Crystal, Symmetry, Functional, Electron density-of-states effective mass [mₑ], Conduction-band effective DOS at 300 K [per cm³], Splitting between the lowest and second-lowest conduction bands [eV], Hole effective mass m_h* [mₑ], m_h* (DOS) [mₑ], Valence-band effective DOS at 300 K [per cm³]
C10H9N3O4, #2, r2SCAN+rVV10, 8.7, 6.4e+20, 0.23, 17, 13, 1.1e+21